Calculated properties

BiBr2I4Na2Tl (P1) by DFT (r2SCAN) => unit cell volume 396.0 Å³, number of atoms in the cell 10
P2Si7Zn (I-4m2) by DFT (r2SCAN) => conventional cell volume 394.2 Å³, number of formula units Z 2, volume per atom 19.71 Å³
SrPtAl (P-6m2) by DFT-PBEsol => unit cell volume (Z = 1) 72.58 Å³
Sb (Fm-3m) by revPBE => cell volume V (4 atoms) 111.2 Å³
dysprosium disulfide (P4/nmm) by DFT (r2SCAN) => unit cell volume 117.7 Å³, number of atoms in the cell 6, volume per atom 19.61 Å³
GeSi7 (R3m) by DFT-PBEsol => cell volume (hexagonal axes, 24 atoms) 487.8 Å³, volume per atom 20.32 Å³
MnTa2O6 (P42/mnm) by r²SCAN+U => volume of the conventional unit cell 212.9 Å³, number of atoms in the cell 18, volume per atom 11.83 Å³
K5NaTe3 (P-62m) by vdW-DF2 => cell volume V (Z = 1) 394.2 Å³
CaCu6GdLa (P6/mmm) by PET-OMat-S (machine-learned potential) => cell volume 356.6 Å³, number of formula units Z 2
ClScSe (Pmmn) by r²SCAN+D4 => unit cell volume (Z = 2) 149.6 Å³
PtSiV (Pnma) by DFT (r2SCAN) (remark: not the ground state) => cell volume V (12 atoms) 169.2 Å³, volume per atom 14.10 Å³
Ti3Ag (Pm-3m) by MACE-MPA-0 (machine-learned potential) => unit cell volume 68.46 Å³, number of atoms in the cell 4, volume per atom 17.12 Å³